Simulation summary

hexagonal Ti3AlB4 (P-6m2) was studied in GGA-PBEsol, where its density equals 4.21 g/cm³, its energy above competing phases equals 10 meV/atom and its states at Fermi level equals 0.30 per eV per atom.